DFT results

crystal  case  theory  ΔE vs. the undeformed cell [meV atom⁻¹]  longitudinal stress in uniaxial tension (+) or compression (−) [GPa]
B-Ta2O5  +2.25% uniaxial strain along [100], other dimensions held  WC  5.662  6.796